When the Ru-Ni compound RuNi$_5$ in #38 is calculated with PBEsol+DMFT, the electronic specific heat coefficient is 63.36 mJ/(mol K²).
When the Pd-Pt-In compound PdPtIn in #12 is calculated with r2SCAN, the E above hull is 23 meV/atom, the cohesion energy is 4.58 eV atom⁻¹, the density of states at the Fermi energy is 0.29 per eV per atom, the Sommerfeld parameter γ from the bare DOS at E$_F$ is 2.07 mJ/(mol K²), the density ρ is 13.88 g/cc and the formation enthalpy with spin-orbit coupling is -0.500 eV atom⁻¹.
We ran r2SCAN on Y$_3$RhGe$_2$ (yttrium rhodium germanide) in #62 and found that its E above hull is 11 meV/atom, its cohesion energy is 5.25 eV atom⁻¹, its density of states at the Fermi energy is 0.39 per eV per atom, its Sommerfeld parameter γ from the bare DOS at E$_F$ is 5.58 mJ/(mol K²) and its density ρ is 6.18 g/cc.
We ran PBEsol+DMFT on the Rh-Co compound Rh$_5$Co in #123 ([001] axis strained uniaxially by -3%) and found that its electronic specific heat coefficient is 39.906 mJ/(mol K²).
We ran r2SCAN+U on Tb$_2$Co(SO$_4$)$_2$(TeO$_3$)$_2$ in #2 and found that its molar heat capacity at constant volume at 50 K is 76 J/(mol K), its molar heat capacity at constant volume at 100 K is 178 J/(mol K), its molar heat capacity at constant volume at 200 K is 300 J/(mol K), its molar heat capacity at constant volume at 298 K is 370 J/(mol K), its molar heat capacity at constant volume at 600 K is 466 J/(mol K) and its molar heat capacity at constant volume at 1000 K is 500 J/(mol K).
When the Sr-Mg-In compound Sr$_2$MgIn$_8$ in #123 is calculated with r2SCAN, the E above hull is 93 meV/atom, the cohesion energy is 2.52 eV atom⁻¹, the density of states at the Fermi energy is 0.46 per eV per atom, the Sommerfeld parameter γ from the bare DOS at E$_F$ is 12.0 mJ/(mol K²) and the density ρ is 6.07 g/cc.
We ran PET-OMAD-S (machine-learned potential) on chalcopyrite CdSnP$_2$ and found that its lowest optical-branch frequency at the BZ center (negative for an imaginary mode) is 61.01 cm⁻¹, its linear CTE α$_{avg}$ (300 K) is 5.183 ×10⁻⁶ K⁻¹, its macroscopic Grüneisen parameter at 300 K is 0.630, its isobaric heat capacity at 300 K is 90.96 J/(mol K) and its absolute entropy at 298.15 K is 131.84 J/(mol K). Experimentally, it has a standard entropy of 150.7 J/(mol K).
When Ni9GaSn2 in P4/mmm is calculated with r2SCAN, the E above hull is 9 meV/atom, the cohesion energy is 4.44 eV atom⁻¹, the density of states at the Fermi energy is 0.50 per eV per atom, the Sommerfeld parameter γ from the bare DOS at E$_F$ is 14.2 mJ/(mol K²), the density ρ is 9.58 g/cc and the formation enthalpy with spin-orbit coupling is -0.173 eV atom⁻¹.
When CuPt2F12 in P-1 is calculated with r2SCAN+rVV10, the molar heat capacity at constant volume at 50 K is 61 J/(mol K), the molar heat capacity at constant volume at 100 K is 147 J/(mol K), the molar heat capacity at constant volume at 200 K is 252 J/(mol K), the molar heat capacity at constant volume at 298 K is 303 J/(mol K), the molar heat capacity at constant volume at 600 K is 352 J/(mol K) and the molar heat capacity at constant volume at 1000 K is 366 J/(mol K).
We ran self-consistent phonons (a learned potential corrected by r2SCAN, on DFT's structure as the potential relaxed it when warm) on ScNiSi in Pnma (temperature: 300) and found that its SCPH vibrational entropy S$_{vib}$ at 300 K (r2SCAN-corrected potential) is 76.8 J/(mol K), its lowest temperature of dynamical stability from SCPH with an r2SCAN-corrected MLIP is 0.0 K and its lattice anharmonicity σ at 300 K (SCPH with an r²SCAN-corrected force field, zero-point effects omitted) is 0.18.
When GaV$_3$O$_9$ (gallium vanadium oxide) in #12 is calculated with a learned potential, harmonic, on a structure that the potential relaxed and DFT didn't, the ω$_{upper}$/ω$_{lower}$ of the lowest phonon gap (MLIP, 1 if none) is 1.05, the E$_{ZP}$ (ML potential) is 77.1 meV/atom and the vibrational entropy at 298 K by a learned potential is 229 J/(mol K).
When V$_4$Mn$_2$Al$_3$C$_3$ (vanadium manganese aluminum carbide) in #15 is calculated with r2SCAN, the E above hull is 74 meV/atom, the cohesion energy is 5.34 eV atom⁻¹, the density of states at the Fermi energy is 0.33 per eV per atom, the Sommerfeld parameter γ from the bare DOS at E$_F$ is 9.4 mJ/(mol K²) and the density ρ is 5.08 g/cc.
We ran r2SCAN on the Sr-Pd-Pt compound Sr$_5$PdPt in #11 and found that its E above hull is 53 meV/atom, its cohesion energy is 3.15 eV atom⁻¹, its density of states at the Fermi energy is 0.52 per eV per atom, its Sommerfeld parameter γ from the bare DOS at E$_F$ is 8.54 mJ/(mol K²), its density ρ is 4.59 g/cc and its formation enthalpy with spin-orbit coupling is -0.451 eV atom⁻¹.
When the Nb-Ir-Al compound NbIrAl$_2$ in #123 is calculated with PBEsol, the lowest optical-branch frequency at the BZ center (negative for an imaginary mode) is 129.9 cm⁻¹, the linear CTE α$_{avg}$ (300 K) is 7.587 ×10⁻⁶ K⁻¹, the macroscopic Grüneisen parameter at 300 K is 1.697, the isobaric heat capacity at 300 K is 90.80 J/(mol K) and the absolute entropy at 298.15 K is 105.92 J/(mol K).
We ran PBEsol+DMFT on Ca$_2$NiO$_3$F in #129 (using the Sr$_2$NiO$_3$F cell parameters) and found that its electronic specific heat coefficient is 54.173 mJ/(mol K²).
When BaMgNi$_5$P$_2$ (barium magnesium nickel phosphide) in #123 ([110] axis strained uniaxially by +0.5%) is calculated with PBEsol+DMFT, the electronic specific heat coefficient is 19.125 mJ/(mol K²).
We ran r2SCAN on Nb$_2$VSi$_6$ (niobium vanadium silicide) in #21 and found that its E above hull is 25 meV/atom, its cohesion energy is 5.55 eV atom⁻¹, its density of states at the Fermi energy is 0.41 per eV per atom, its Sommerfeld parameter γ from the bare DOS at E$_F$ is 8.55 mJ/(mol K²) and its density ρ is 5.37 g/cc.
We ran r2SCAN on HfCrGe (hafnium chromium germanide) in #139 and found that its E above hull is 0.0 meV/atom, its cohesion energy is 5.10 eV atom⁻¹, its density of states at the Fermi energy is 0.39 per eV per atom, its Sommerfeld parameter γ from the bare DOS at E$_F$ is 2.73 mJ/(mol K²), its density ρ is 9.99 g/cc and its formation enthalpy with spin-orbit coupling is -0.522 eV atom⁻¹.
We ran r2SCAN on Zr5Ir in C2/m and found that its E above hull is 75 meV/atom, its cohesion energy is 6.24 eV atom⁻¹, its density of states at the Fermi energy is 1.13 per eV per atom, its Sommerfeld parameter γ from the bare DOS at E$_F$ is 16.02 mJ/(mol K²), its density ρ is 8.45 g/cc and its formation enthalpy with spin-orbit coupling is -0.305 eV atom⁻¹.
When the (0 0 1) surface of TiTaSb (titanium tantalum antimonide) in #139 (thickness t = 7.1 Å) is calculated with PBEsol+DMFT, the electronic specific heat coefficient is 5.457 mJ/(mol K²).
We ran PBEsol+DMFT on Hf3VS8 in R-3m and found that its electronic specific heat coefficient is 34.78 mJ/(mol K²).
We ran PBEsol+DMFT on 1T-VS2 in P-3m1 and found that its electronic specific heat coefficient is 7.623 mJ/(mol K²).
When InCr$_2$VO$_6$ (indium chromium vanadium oxide) in #146 is calculated with r2SCAN+U, the lattice vibrational entropy at 50 K is 5 J/(mol K), the lattice vibrational entropy at 100 K is 28 J/(mol K), the lattice vibrational entropy at 200 K is 95 J/(mol K), the lattice vibrational entropy at 298 K is 160 J/(mol K), the lattice vibrational entropy at 600 K is 308 J/(mol K) and the lattice vibrational entropy at 1000 K is 429 J/(mol K).
When Ga$_2$AlP$_2$Sb in #8 is calculated with PET-OMAD-S (machine-learned potential), the lowest optical-branch frequency at the BZ center (negative for an imaginary mode) is 73.26 cm⁻¹, the linear CTE α$_{avg}$ (300 K) is 4.932 ×10⁻⁶ K⁻¹, the macroscopic Grüneisen parameter at 300 K is 0.621, the isobaric heat capacity at 300 K is 133.86 J/(mol K) and the absolute entropy at 298.15 K is 176.16 J/(mol K).
When the Sc-Ru-Ga compound Sc$_3$Ru$_2$Ga in #123 is calculated with r2SCAN, the E above hull is 0.0 meV/atom, the cohesion energy is 5.26 eV atom⁻¹, the density of states at the Fermi energy is 0.48 per eV per atom, the Sommerfeld parameter γ from the bare DOS at E$_F$ is 6.84 mJ/(mol K²) and the density ρ is 6.57 g/cc.
When Sc$_5$Si$_4$ (scandium silicide) in #92 is calculated with r2SCAN, harmonic, the r2SCAN vibrational entropy at 298 K is 229.5 J/(mol K), the frequency of the top phonon branch at Γ at the r2SCAN level, ignoring LO-TO splitting is 379 cm⁻¹, the r2SCAN most negative phonon frequency (0 if no imaginary modes) is 0 cm⁻¹, the lowest Γ-point optical phonon frequency (r2SCAN, negative if imaginary) is 96 cm⁻¹, the average phonon frequency ⟨ω⟩ calculated with r2SCAN is 228 cm⁻¹ and the E$_{ZPE}$ (r2SCAN) is 42.5 meV/atom.
We ran PBEsol+DMFT on Fe$_6$C$_3$N$_2$ in #166 and found that its electronic specific heat coefficient is 44.05 mJ/(mol K²).
When Ca2PdNbO6 in P21/m is calculated with r2SCAN, the lattice vibrational entropy at 50 K is 9 J/(mol K), the lattice vibrational entropy at 100 K is 44 J/(mol K), the lattice vibrational entropy at 200 K is 127 J/(mol K), the lattice vibrational entropy at 298 K is 199 J/(mol K), the lattice vibrational entropy at 600 K is 352 J/(mol K) and the lattice vibrational entropy at 1000 K is 475 J/(mol K).
We ran r2SCAN+U+rVV10 on CrOCl in #59 and found that its lattice vibrational entropy at 50 K is 3.9 J/(mol K), its lattice vibrational entropy at 100 K is 14.1 J/(mol K), its lattice vibrational entropy at 200 K is 38.4 J/(mol K), its lattice vibrational entropy at 298 K is 59.7 J/(mol K), its lattice vibrational entropy at 600 K is 105.6 J/(mol K) and its lattice vibrational entropy at 1000 K is 142.2 J/(mol K). Measurements on CrOCl (Pmmn) find a standard entropy of 68.245 J/(mol K) (298 K).
We ran PBEsol on fcc Y and found that its linear CTE α$_{avg}$ (300 K) is 10.39 ×10⁻⁶ K⁻¹, its macroscopic Grüneisen parameter at 300 K is 0.945, its isobaric heat capacity at 300 K is 25.71 J/(mol K) and its absolute entropy at 298.15 K is 44.65 J/(mol K). Experiment gives Y (P63/mmc) a Grüneisen parameter of 1 and a heat capacity of 26.4 J/(mol K) (298 K). Experiment gives Y (hcp, P63/mmc) a linear thermal expansion coefficient of 10.6 10⁻⁶/K (298 K). Experiment gives Y (α, P63/mmc) a standard entropy of 44.4 J/(mol K) (298 K).
We ran PBEsol+DMFT on RuGe (ruthenium germanide) in #191 (using the FeGe cell parameters) and found that its electronic specific heat coefficient is 9.488 mJ/(mol K²).
We ran r2SCAN on the Ta-Nb-Mo compound TaNb$_6$Mo$_5$ in #65 and found that its E above hull is 28 meV/atom, its cohesion energy is 6.33 eV atom⁻¹, its density of states at the Fermi energy is 0.65 per eV per atom, its Sommerfeld parameter γ from the bare DOS at E$_F$ is 18.4 mJ/(mol K²), its density ρ is 9.98 g/cc and its formation enthalpy with spin-orbit coupling is -0.104 eV atom⁻¹.